DFT results

- KSc2ZrO2N2 [R-3m]: r2SCAN+rVV10 smallest eigenvalue of the plasma frequency tensor 0.24 eV, intermediate principal plasma energy normalized to the largest 1, flat-surface absorptance averaged over the solar spectrum 57 %, daylight transmittance at a film thickness of 10 nm 69 %, quasi-static Q_LSPR (−ε1/ε2) at 633 nm 0.10, spectral reflectance at 633 nm 40 %
- Ca₄RuSi [#129], wavelength: 633, thickness: 10: DFT-PBEsol smallest eigenvalue of the plasma frequency tensor 2.11 eV, intermediate principal plasma energy normalized to the largest 1, spectral reflectance at 633 nm 51 %, quasi-static Q_LSPR (−ε1/ε2) at 633 nm 0.53, L* colour parameter 75, a* value -1